Simulation summary

r2SCAN run on HfS2 in Fd-3m, at 600 K finished: 50% thermal conductivity accumulation frequency = 35 cm^-1, 90% thermal conductivity accumulation frequency = 69 cm^-1
GW (G0W0 from r2SCAN) run on BiScO3 in R3c, on the lattice of BiGaO3 finished: theoretical band-gap energy = 4.0 eV
r2SCAN run on WFe5Al2 in I4/mmm finished: electronic density of states N(EF) with SO coupling = 0.65 per eV per atom, SOC-corrected cohesive energy = 4.75 eV per atom
HSE06 run on (10-10) LuPdAl surface in P-62m, 6.2 Å film finished: work function = 3.1 eV
r2SCAN run on GaAl6BN8 in P-4m2, -1% biaxial strain in the (001) plane finished: strain perpendicular to the (001) plane = 0.999 %
r2SCAN+rVV10 with HSE06 band edges run on Hg2GeO4 in Fddd, Hg monovacancy (V_Hg) (remark: further charges may be stable) finished: (1-/2-) charge transition level above the VBM = 1.26 eV, (1-/2-) charge transition level below the CBM = 1.02 eV
r2SCAN run on InAlF6 in P-31c finished: compression modulus = 47 GPa
r2SCAN+rVV10 run on Sc4AsS3 in R-3m finished: rigidity modulus = 64 GPa, Young's modulus = 158.8 GPa
r2SCAN run on Ce3(BO3)S3 in P-1 finished: effective mass of electrons (5° from the normal to the a–c plane) = 0.64 m0, me* (5° from [100]) = 0.98 m0, electron effective mass perpendicular to the ab plane = 32 m0
r2SCAN run on Ni2Ta9Se6 in P-62m finished: theoretical band-gap energy = 0.0 eV
HSE06 run on Te2O2I7Br in P1, on the lattice of W2O2I7Br finished: theoretical band-gap energy = 0.7 eV
r2SCAN run on ZrSn5N8 in R-3m finished: wavenumber of the lowest-lying optical phonon at the Brillouin zone centre (negative if imaginary) = 87.22 cm^-1, average κL at 300 K = 26.07 W/(m K), basal-plane (⊥ c) lattice thermal conductivity at T = 300 K = 25.59 W/(m K), lattice contribution to the c-axis thermal conductivity at 300 K = 27.03 W/(m K), isotopically pure lattice thermal conductivity κ_pure at 300 K, averaged over x, y and z = 26.99 W/(m K)